r²SCAN+D4 gives SbOF (Ama2) an E_form of -1.91 eV per atom.
Tersoff (force field) predicts that zinc-blende SiGe (F4̄3m) (-2.4% biaxial strain in the (001) plane) has a lowest optical phonon frequency at Γ (imaginary shown as negative) of 447.8 cm⁻¹.